Computed values

crystal & symmetry & theory & result \\
\hline
orthorhombic Ta$_{2}$WGe$_{6}$ & C222, #21 & LDA & volume of the conventional unit cell 273.4 Å³; number of atoms in the cell 18 \\
CrMo2Fe6Si3 & Immm & MACE-MPA-0 (machine-learned potential) & volume of the unit cell (Z = 2) 275.5 Å³ \\